Simulation summary

With r2SCAN meta-GGA, we obtain for the Mg-Ag compound Mg7Ag3 (C2/m) an unscreened plasma frequency of 6.32 eV, an rms band velocity at the Fermi level of 10.7 ×10⁵ m/s, a product of electrical resistivity ρ and carrier mean free path λ of 14.0 ×10⁻¹⁶ Ω m², an ωp,min of 6.04 eV, a highest plasma frequency ωp in any direction of 6.79 eV and a ρλ along the most favorable axis of 12.3 ×10⁻¹⁶ Ω m².

With r2SCAN meta-GGA, we obtain for the (0001) surface of GdNi3 (R-3m) (ending in half a plane of Ni over Gd) an E_vac − EF of 3.05 eV.